Calculated properties

When Ba4Au3 (space group C2/m) is calculated with r²SCAN, the bulk modulus is 21 GPa.
When Sn substituting for In in InTaP2O12S (space group No. 9) (in the growth limit that most favours this defect) is calculated with r²SCAN with HSE06 band edges, the formation energy at the VBM for charge state +1 is -2.98 eV, the formation energy at the VBM for charge state 0 is 0.61 eV and the formation energy at the VBM for charge state -1 is 5.53 eV.
We ran r²SCAN on YAu8Zn4 (space group I4/mmm) and found that its bulk modulus is 115 GPa.
When Pt2IrNi8 (space group No. 2) is calculated with r²SCAN, the magnetic polarization J is 0.71 T and the Fermi-level spin polarization is -66 %.
We ran r²SCAN+rVV10 on the (012) surface of C7H6NNaO3S2 (space group P212121) (ending in H over H, H and NaHOS) and found that its height of occupied surface states above the valence-band maximum (VBM) is 0.26 eV, its empty surface state depth below EC is 0.17 eV and its azimuthally averaged tensile surface stress is 0.0 N/m.
We ran r²SCAN+rVV10 on Mo2B(101) on top of MgSe(100), fit 2 (remark: this method failed a lab check: work of separation) and found that its work of separation (WoS) is 1.59 J m-2.
We ran HSE06 on a native Ga interstitial next to B substituting for Ga in wurtzite GaN (space group No. 186) (remark: the host may rearrange around B_Ga–Ga_i(-1)) and found that its (-1/0) level relative to the valence band maximum is 3.14 eV and its (-1/0) level's depth below the conduction band minimum is 0.05 eV.
We ran r²SCAN on Rb4NaGeO3(NH)(NH2) (space group P-1) and found that its formation energy per atom is -1.04 eV/atom.
We ran r²SCAN on cubic SrF2 (space group Fm-3m) and found that its B/G is 2.09, its longitudinal sound velocity is 5.32 km/s, its transverse elastic wave velocity vt is 2.88 km/s, its mean sound speed is 3.21 km/s, its θD is 378 K and its minimal lattice thermal conductivity (k_min) is 0.96 W/(m·K). In experiments on it, the longitudinal speed of sound is 5.249 km/s (fluorite, 298 K, Hill average of single-crystal constants, ultrasonic pulse), the transverse speed of sound is 2.84 km/s (fluorite, polycrystal) and the Debye temperature is 380 K.
When GeSc4STe6 (space group P-3m1) is calculated with r²SCAN+rVV10+SOC, the volume is 27.8 Å^3/atom.
When the (001) surface of Ca2La4CoGe5 (space group P21/m) is calculated with RPBE (remark: on (001), next to Co and La), the ΔE‡(N2* dissociation, RPBE) is 1.18 eV.
We ran r²SCAN+U on Ta2CrO6 (space group No. 2) and found that its formation energy per atom is -2.91 eV/atom.
When the (20-3) face of Tl3NaTe2 (space group No. 12) is calculated with r²SCAN+rVV10 (remark: perhaps lowered by a distortion), the E_surf is 0.23 J m-2.
We ran r²SCAN on IrRu3Ti4 (space group No. 47) and found that its volume is 14.5 Å^3/atom.
When the (001) face of Bi2Pd3S2 (space group No. 12) is calculated with r²SCAN+rVV10, the E_vac − EF is 4.65 eV.
When MgCu2SiSeS3 (space group No. 8) is calculated with r²SCAN, the phonon free energy at 50 K is 42 meV atom⁻¹, the phonon free energy at 100 K is 39 meV atom⁻¹, the phonon free energy at 200 K is 23 meV atom⁻¹, the phonon free energy at 298 K is -2 meV atom⁻¹, the phonon free energy at 600 K is -121 meV atom⁻¹ and the phonon free energy at 1000 K is -337 meV atom⁻¹.